Simulation summary

We ran G0W0@r2SCAN on Li2CdGe [Fm-3m] and found that its narrowing of the bands at the Fermi level by G0W0 from r2SCAN is 1 %, its occupied bandwidth by G0W0 from r2SCAN is 5.51 eV and its quasiparticle weight Z at the Fermi level by G0W0 from r2SCAN is 0.744.